{"formula": "HgCd5Se3Te3", "sg": "Pm, monoclinic", "xc": "HSE06", "unit cell volume [Å³]": 385.8, "number of formula units Z": 1, "volume per atom [Å³]": 32.15}
{"formula": "MgHg3Se2Te2", "sg": "Cmm2, orthorhombic", "xc": "r2SCAN", "unit cell volume [Å³]": 508.6, "number of atoms in the cell": 16, "volume per atom [Å³]": 31.79}
{"formula": "TiSn2SSe5", "sg": "P3m1, trigonal", "xc": "r2SCAN+D3(BJ)", "unit cell volume (Z = 1) [Å³]": 219.1, "volume per atom [Å³]": 24.34}
{"formula": "radium selenide (RaSe2)", "sg": "C2/c, monoclinic", "xc": "r2SCAN", "unit cell volume [Å³]": 436.8, "number of formula units Z": 4}
{"formula": "CuGePS", "sg": "R3m", "xc": "HSE06", "unit cell volume (hexagonal axes) [Å³]": 227.0, "number of atoms in the cell": 12}
{"formula": "RbSr3Cu11CoO16", "sg": "C2/m", "xc": "HSE06", "unit cell volume (64 atoms) [Å³]": 898.6}
{"formula": "Li3BiS4", "sg": "I-42m", "xc": "PET-OMAD-S (machine-learned potential)", "unit cell volume (Z = 2) [Å³]": 351.7}
{"formula": "tungsten nickel antimonide (W5Ni4Sb4)", "sg": "I4/m, tetragonal", "xc": "PBE", "unit cell volume (26 atoms) [Å³]": 435.0}
{"formula": "tantalum zinc silicide (TaZn2Si)", "sg": "P4/mmm, tetragonal", "xc": "vdW-DF2", "remark": "doubtful: it relaxed to a cell whose proportions differ from the given one's by over 8%", "unit cell volume [Å³]": 65.45, "number of atoms in the cell": 4, "volume per atom [Å³]": 16.36}
{"formula": "Ti2Zn2NiCuAl2", "sg": "P-4m2", "xc": "HSE06", "unit cell volume (Z = 1) [Å³]": 111.1}
{"formula": "silver gallium telluride (AgGa4Te7)", "sg": "Pmn2_1, orthorhombic", "xc": "r2SCAN+rVV10", "unit cell volume (Z = 2) [Å³]": 825.4}
{"formula": "cubic CsSnI3", "sg": "Pm-3m", "xc": "r2SCAN+rVV10", "unit cell volume (Z = 1) [Å³]": 233.1, "volume per atom [Å³]": 46.61}